Calculated properties

rhombohedral Zn₄TeSe₃ in R3m, rhombohedral was studied in the RPA on the bulk modulus (on r²SCAN's orbitals), where its RPA bulk modulus equals 61 GPa.